MACE-MPA-0+D3(BJ) (machine-learned potential) run on Zr2Sn3Se10 in C2/m, neutral Sn vacancy (site 2 of 2), 30-atom supercell, referenced to the pure elements (remark: doubtful: the cell, or its vacuum, may be too small for this result) finished: ΔEf = 2.73 eV
DFT (PBEsol) run on TaNbO5 in Pm, neutral Ta vacancy, 28-atom supercell, referenced to the pure elements finished: ΔEf = 17.36 eV
DFT (r2SCAN) run on AgCuZnSiTe4 in I-4, neutral Cu vacancy, Cu-rich limit finished: ΔEf = 0.17 eV
PET-MAD-S 1.6 (machine-learned potential) run on Cd3STe2 in P3m1, neutral Cd vacancy (site 5 of 6), 48-atom supercell, referenced to the pure elements finished: ΔEf = 2.38 eV
WC run on La2Cu3MnGe4 in P-4m2, neutral Mn-on-Ge antisite (site 1 of 3), 30-atom cell, from the pure elements (remark: doubtful: it includes the strain energy of another functional's geometry) finished: ΔEf = 1.37 eV
r2SCAN+D3(BJ)-ATM run on Ta13W3 in Amm2, neutral Ta vacancy (site 2 of 7), tantalum-rich, 32 atoms/cell (remark: doubtful: it includes the strain energy of another functional's geometry) finished: ΔEf = 3.44 eV
hybrid DFT (HSE06) run on ThFe4P12 in Im-3, neutral Th antisite on the Fe site, 34-atom supercell, referenced to the pure elements (remark: doubtful: it includes the strain energy of another functional's geometry) finished: ΔEf = 6.54 eV
hybrid DFT (HSE06) run on Fe2PtNi in I4/mmm, neutral Fe vacancy, 32-atom supercell, referenced to the pure elements (remark: doubtful: it includes the strain energy of another functional's geometry) finished: ΔEf = 1.19 eV